Compound; Space group; Theory; Mean Bader charge (Ni) [e]; Mean Bader charge (Pd) [e]; Mean Bader charge (Au) [e]; Mean Bader charge (Se) [e]
AuPd2Ni3Se8; No. 160; r²SCAN; 0.54; 0.21; 0.03; -0.26